DFT results

r²SCAN gives the (01-12) surface of CaNbO3 [R3c] (ending in O over Nb) a vacuum work function of 1.94 eV. DFT-LDA predicts that ordered Sn0.5Ge0.5S2 [I-4, no. 82] ((100)-plane biaxial strain: +4.5%, cell clamped out of plane) has an E_strained − E_unstrained of 17.44 meV per atom and a mean biaxial stress (tension positive) of 2.481 GPa. r²SCAN predicts that TaY4N5 [I4, no. 79] has an ε2 at 0.5 eV excluding the intraband (Drude) term of 43, an ε2 at 0.75 eV excluding the intraband (Drude) term of 13, an ε2 at 1 eV excluding the intraband (Drude) term of 5.1, an ε2 at 1.25 eV excluding the intraband (Drude) term of 3.1, an ε2 at 1.5 eV excluding the intraband (Drude) term of 2.3 and an ε2 at 2 eV excluding the intraband (Drude) term of 1.2. r²SCAN+rVV10 predicts that C4H12Br4Se2Te [P2_1/c, no. 14] has a ΔEf of -0.22 eV/atom. r²SCAN gives C on O's site next to a vacancy of O in bixbyite In2O3 [Ia-3] (remark: C_O–v_O(+6) may not be converged; the host may rearrange around C_O(+4)) a complex binding energy for C_O^{4+} + V_O^{2+} → (C_O-V_O)^{6+} (> 0 is attractive) of -1.74 eV. phonons alone in r²SCAN, at 300 K gives K3O [R-3c] (spin-orbit: if heavy) a resistivity due to phonon scattering at 300 K, calculated with the r2SCAN functional and any correction for spin-orbit interaction of 32.95 μΩ cm and an electron mean free path λ at 300 K (r2SCAN, with any SOC correction) of 16.4 nm. r²SCAN+rVV10 predicts that CsAg2NbBr8 [P-1] has a ⟨q_Bader⟩(Cs) of 0.87 e, a ⟨q_Bader⟩(Ag) of 0.51 e, a ⟨q_Bader⟩(Nb) of 2.14 e and a ⟨q_Bader⟩(Br) of -0.50 e. r²SCAN+U predicts that Ta2Fe2LaSr3O12 [P1, no. 1] has a compression modulus of 162 GPa. r²SCAN predicts that In7CuSr2 [P-4m2, no. 115] has an ε2 at 3 eV excluding the intraband (Drude) term of 14 and an ε2 at 5 eV excluding the intraband (Drude) term of 3.7. r²SCAN+U predicts that MoSnCrO6 [P4_2nm, no. 102] (at T = 300 K) has a phonon frequency at which cumulative κ_lat reaches 50% of the total of 83 cm⁻¹ and a phonon frequency at which cumulative κ_lat reaches 90% of the total of 204 cm⁻¹. r²SCAN+U gives PuCa2Rb3O6 [C2/m, no. 12] an E_VBM − E_VBM(opposite spin) of 0.75 eV and an absolute difference between majority- and minority-spin CBM energies of 0.41 eV. r²SCAN gives Ag3F2 [I4/mmm, no. 139] an average Bader volume of Ag of 16.0 Å³ and an average Bader volume of F of 10.9 Å³. r²SCAN predicts that Ga2P3O9F3 [P6_3/m, no. 176] has a per-axis rms displacement of Ga atoms from equilibrium at 0 K of 0.040 Å, a per-axis rms displacement of P atoms from equilibrium at 0 K of 0.041 Å, a per-axis rms displacement of O atoms from equilibrium at 0 K of 0.061 Å and a per-axis rms displacement of F atoms from equilibrium at 0 K of 0.066 Å. HSE gives a vacancy on the selenium sublattice (VSe) in Zn2SrBaO2Se2 [P3m1, no. 156] (site at 0 0 0.7, multiplicity 1, Wyckoff letter a) a (2+/0) level relative to the valence band maximum of 1.90 eV, a (2+/0) level's depth below the conduction band minimum of 1.23 eV, a (0/−) level relative to the valence band maximum of 3.09 eV and a (0/−) level's depth below the conduction band minimum of 0.05 eV. r²SCAN gives GaZn3Ag4 [P4/mmm, no. 123] a σ_abs/V for a small spherical nanoparticle in water at λ = 400–700 nm of 14 μm²/μm³ and a σ_abs/V for a small spherical nanoparticle in water at λ = 700–1350 nm of 2.4 μm²/μm³. RPBE gives Ga2CuMg [Cmcm, no. 63] (slab: large) (remark: −0.61 eV on another face) a CO adsorption energy (RPBE) of -0.37 eV. TM predicts that MoS3 [P4/ncc] (remark: doubtful: it includes the strain energy of another functional's geometry) has a ΔEf of -0.36 eV/atom. In experiments on MoS3 (phase not stated), the formation enthalpy is -61.2 kcal/mol (298 K). r²SCAN+rVV10 predicts that Y6Sb2AsTe3 [C2/m, no. 12] has an occupied Te 5p band center relative to the Fermi level of -4.24 eV. r²SCAN gives HgBa [Pm-3m, no. 221] a first-neighbor distance r(Ba–Hg) of 3.61 Å. r²SCAN predicts that Al2GaNiCu2Ti3 [Amm2, no. 38] has a ΔEf of -0.43 eV/atom. r²SCAN predicts that amorphous Si53Al40Ba7 oxynitride with 10% N (remark: a learned potential made the glass) has a static relative permittivity of 6.741. DFT-LDA gives Al3In3Sb2As4 [P3m1, no. 156] (under an applied pressure of 1 GPa) (remark: doubtful: the gap is so narrow that the bands may be crossed or inverted) a calculated direct band gap of 0.080 eV. r²SCAN+SOC predicts that HfRh3 [R-3m] has an average DOS within approximately ±0.4 eV of the Fermi level of 0.848 states/eV per atom. r²SCAN+rVV10 gives InTl4Br7 [C2/m, no. 12] an electron effective mass along [010] of 0.60 mₑ, an electron m* at 9° relative to the a axis of 1.0 mₑ and an electron effective mass me* at 9° from the (001) normal of 1.7 mₑ.